First-principles data

| Crystal | Symmetry | Case | Functional | Remark | Result |
|---|---|---|---|---|---|
| Sr2ScSbO6 | C2/m, no. 12 | - | r2SCAN | - | m_e* at 2° from the (100) plane normal 0.59 mₑ; effective electron mass in the b direction 0.63 mₑ; effective mass of electrons at an angle of 2° to the crystallographic c axis 0.64 mₑ |
| MoCu | Pmma, no. 51 | - | HSE06 | - | DOS near E_F (about ±0.2 eV) 0.515 states/eV per atom; average Fermi velocity 5.144 10⁵ m/s |
| PuOs2 | Fd-3m | - | r2SCAN | - | saturation magnetization 0.87 T; P(E_F) 53 % |
| FeAl2Cl8 | C2/m, no. 12 | - | r²SCAN+U+rVV10 | - | electron DOS mass m_de 24 mₑ; effective density of states in the conduction band at room temperature 2.9e+21 per cm³; energy difference from the first conduction band to the next with the same spin 0.16 eV; valence-band density-of-states effective mass 21 mₑ; effective density of states for holes at room temperature 2.3e+21 per cm³; VB1–VB2 splitting in the spin channel of the VBM 0.35 eV |
| LiBO2 | I-42d | Gd on Li's site | HSE06 | 4f levels left out | E(2-/3-) - E_VBM 8.62 eV; E_CBM - E(2-/3-) 0.59 eV; E(3-/4-) - E_VBM 8.91 eV; E_CBM - E(3-/4-) 0.30 eV |
| Ni6Ir2Ga | P-1, no. 2 | - | r2SCAN | - | formation energy -0.07 eV/atom |
| Ba2AlOsO6 | Fm-3m, no. 225 | - | HSE06 | - | calculated bandgap energy 1.88 eV |
| BaAgB9O15 | R3c, no. 161 | - | r2SCAN | - | upper-bound estimate of the polarization reversal barrier E_b 3.6 meV/atom; polar double-well depth (upper bound) 3.6 meV/atom; upper limit of the intrinsic coercive field 7.4 MV/cm; total-energy difference E(nonpolar reference) − E(polar) 3.6 meV/atom |
| P21/c As2Se3(010) on I-42d AgAlSe2(101) | - | - | r²SCAN+rVV10 with HSE06 band edges | - | VBM of the film relative to the substrate 0.06 eV; CBM of the film relative to the substrate -0.28 eV |
| MnPd5Si | P4/mmm, no. 123 | under biaxial strain of +3.6% in the (001) plane | LDA | - | DOS near E_F (about ±0.2 eV) 0.333 states/eV per atom; spin polarization near the Fermi level 23.32 %; largest local spin magnetic moment μ_spin 3.592 μB; E_MAE (easy axis > 0) -0.040 meV/atom; volumetric magnetocrystalline anisotropy K_mc (positive for easy axis, negative for easy plane) -0.439 MJ/m³; orbital moment of the most magnetic element 0.025 μB |
| AsP2O7 | P1, no. 1 | - | r2SCAN | - | powder d_eff 3.59 pm/V; largest nonlinear optical coefficient d with fundamental and second harmonic polarised in the same direction 7.65 pm/V; Miller's delta 0.454 pm/V |
| KLiCeBr6 | P-31c, no. 163 | - | r²SCAN with spin–orbit coupling | - | SOC-induced valence-band spin splitting 0.00 meV; valence-band spin-splitting coefficient α 0.00 eV Å; conduction-band spin splitting 0.00 meV; CB spin-splitting coefficient α 0.00 eV Å |
| Ti6MnRh5 | Cmmm, no. 65 | - | r2SCAN | - | site-averaged Mn spin moment (incl. induced contributions) 0.41 μB |
| SrNiIrB2 | I-4m2, no. 119 | - | r2SCAN | - | bulk modulus K 103 GPa |
| SrCdGe | Pnma, no. 62 | - | r²SCAN+rVV10 | - | shear modulus 32 GPa; elastic modulus (E) 80 GPa |
| manganese mononitride (MnN) | F-43m, no. 216 | (111) facet, outermost layer N, subsurface Mn and, on the other side, outermost layer Mn, subsurface N | r2SCAN | - | average surface energy of the two slab faces 1.23 J/m²; mean tensile surface stress averaged over in-plane directions -2.5 N/m |